| compound | space group | functional | result |
|---|---|---|---|
| Sn<sub>4</sub>Ca<sub>2</sub>Eu | Immm, #71 | DFT-r2SCAN | cell volume (14 atoms) 432.2 Å³; volume per atom 30.87 Å³ |
| Y<sub>4</sub>BSe<sub>2</sub>S | I-4m2, #119 | DFT-r2SCAN | cell volume 357.1 Å³; number of atoms in the cell 16 |
| Mn2Pd2Al | I4/mmm | DFT-r2SCAN | cell volume V (10 atoms) 144.9 Å³ |
| PbCdAg<sub>2</sub> | F-43m, #216 | revPBE | volume of the unit cell (Z = 4) 370.5 Å³; volume per atom 23.16 Å³ |
| Cr3MnGaIn | P4mm | PET-OMat-S (machine-learned potential) | unit cell volume (6 atoms) 80.73 Å³ |
| Ga<sub>2</sub>BaSb<sub>2</sub> | Pnma, #62 | r2SCAN+rVV10 | volume of the unit cell (40 atoms) 1163 Å³ |
| CuSmSi | P6<sub>3</sub>/mmc, #194 | DFT-PBEsol | volume of the unit cell (Z = 2) 117.6 Å³; volume per atom 19.61 Å³ |
| CsBaCrH6 | P3m1 | DFT-r2SCAN | unit cell volume (9 atoms) 144.7 Å³ |